DFT (r2SCAN) run on CuZnAl2 (space group R-3m, no. 166) finished: wavelength of the dip in R(λ) = 470 nm, dip reflectivity R_dip = 72 %
DFT (r2SCAN) run on Ba2RhPd3Sb4 (space group P-4m2, no. 115) finished: wavelength of the dip in R(λ) = 480 nm, dip reflectivity R_dip = 30 %
DFT (r2SCAN) run on YZrCu4 (space group Pmmm, no. 47) finished: wavelength of the dip in R(λ) = 460 nm, dip reflectivity R_dip = 43 %
DFT (r2SCAN) run on Ti2Ni2Pt (space group P4/mbm, no. 127) finished: wavelength of the dip in R(λ) = 630 nm, dip reflectivity R_dip = 48 %
DFT (r2SCAN) run on Ti5Mn4Al (space group P4/mmm, no. 123) finished: wavelength of the dip in R(λ) = 460 nm, dip reflectivity R_dip = 52 %
DFT (r2SCAN) run on Zr6Zn23B (space group Fm-3m, no. 225) finished: wavelength of the dip in R(λ) = 420 nm, dip reflectivity R_dip = 50 %
DFT (r2SCAN) run on Sc2MgGa3 (space group Fmmm, no. 69) finished: wavelength of the dip in R(λ) = 480 nm, dip reflectivity R_dip = 50 %
DFT (r2SCAN) run on MgCu4Ge2 (space group R-3m, no. 166) finished: wavelength of the dip in R(λ) = 480 nm, dip reflectivity R_dip = 45 %
DFT (r2SCAN) run on Ni2Zn3In (space group P6/mmm) finished: wavelength of the dip in R(λ) = 720 nm, dip reflectivity R_dip = 37 %
DFT (r2SCAN) run on Y3NiAg2In3 (space group P-62m, no. 189) finished: wavelength of the dip in R(λ) = 420 nm, dip reflectivity R_dip = 44 %
DFT (r2SCAN) run on Ca2Ir2Si2B (space group C2/m) finished: wavelength of the dip in R(λ) = 480 nm, dip reflectivity R_dip = 37 %
DFT (r2SCAN) run on NbPd2Au2 (space group C2/m, no. 12) finished: wavelength of the dip in R(λ) = 520 nm, dip reflectivity R_dip = 53 %